Simulation summary

AlCo5Ti4 [P4/mmm, no. 123] / r²SCAN (remark: metallic, and in good metals electrons carry most of the heat) / Pugh's ratio B/G 1.70 / longitudinal sound velocity vL 6.66 km s⁻¹ / shear sound velocity 3.82 km s⁻¹ / mean sound velocity vm 4.25 km s⁻¹ / characteristic Debye temperature Θ 538 K / minimum lattice thermal conductivity κ_min 1.4 W/(m K)
GaNiMo [Imma, no. 74] / r²SCAN / plasma energy 3.45 eV / root-mean-square Fermi velocity 3.25 ×10⁵ m/s / electrical resistivity times electron MFP 15.2 ×10⁻¹⁶ Ω m² / ħω_p,min 3.16 eV / maximum plasma energy ħω_p 3.92 eV / figure of merit ρλ along the optimal transport axis 12.1 ×10⁻¹⁶ Ω m²
Rh2SrSiP [I4mm, no. 107] / r²SCAN / density of states at the Fermi level 0.49 per eV per atom
AuNb [Cmme, no. 67] / HSE06 / lowest ω_opt(Γ) (< 0 if imaginary) 37.47 cm⁻¹
PuRbO4 [P2_1/c, no. 14] / r²SCAN / effective mass of electrons 3.90 m₀
MgSeO4 [Pnma, no. 62], point defect C_O, Wyckoff position 8d at (0.12, 0.05, 0.33) / DD-RSH-CAM (remark: further charges may be stable) / ε(+4/+2) − Ev 2.15 eV / Ec − ε(+4/+2) 6.30 eV / ε(+2/+1) − Ev 4.07 eV / Ec − ε(+2/+1) 4.38 eV / ε(+1/-2) − Ev 6.73 eV / Ec − ε(+1/-2) 1.71 eV
La4Sr2Sb3N2 [I4/mmm, no. 139] / r²SCAN+rVV10 / shear modulus G 32.1 GPa / Young's modulus E 81.7 GPa / Poisson's ratio 0.27 / ρ 5.75 g/cc / bulk modulus B 59.2 GPa / universal anisotropy index A^U 0.27
SrCO3 [P2_1/m, no. 11] / r²SCAN shifted to the HSE06 gap / n (λ = 589 nm, E at 21° to c) 1.52 / nb(589 nm) 1.69 / refractive index at 589 nm in a direction 39° from the a axis 1.69; vs measured: SrCO3 (aragonite type, Pnma): refractive index = 1.62 (average over the principal directions)
chalcopyrite AlGaAs2 / r²SCAN+rVV10 / shear modulus G 46 GPa / Young's modulus E 115 GPa
amorphous Si0.6B0.25Ca0.15O1.409N0.211 / r²SCAN with HSE06's shift (remark: a learned potential made the glass) / calculated Tauc gap energy ET 5.934 eV / n at 633 nm 1.589
matlockite-type PbBrF / r²SCAN / calculated band gap 3.0 eV
Cs2I4O11 [P21/c], interstitial H / r²SCAN with HSE06 band edges / zero-phonon line for hole capture in charge state -1 2.43 eV / relaxation energy for hole capture in charge state -1 1.22 eV / vertical emission energy for radiative hole capture by the -1 state 1.22 eV / spectral width of the emission at T = 300 K (h⁺ capture, initial q = -1) 0.64 eV
Ir7Sc4P6 [Im-3m, no. 229] / r²SCAN / Ir–P nearest-neighbor distance 2.46 Å / Sc–Ir nearest-neighbor distance 2.81 Å
Ga8SbAs7 [F-43m, no. 216], point defect F_i / a hydrogen-like model (on r²SCAN's band mass) (remark: a hydrogen-like estimate) / acceptor charge transition level referenced to the VBM 0.03 eV / deepest defect transition level, from the nearer of the VBM and CBM 0.03 eV
In2YbSe4 [Cccm, no. 66], absolute temperature 300 K / r²SCAN+rVV10 / phonon frequency below which 50% of the heat is carried 28 cm⁻¹ / phonon frequency below which 90% of the heat is carried 110 cm⁻¹
Sc3AlSi2 [Immm], +2.25% shear strain between [100] and [010] / PBEsol (remark: without LO-TO splitting) / highest phonon wavenumber at q = 0 (without LO–TO splitting) 384 cm⁻¹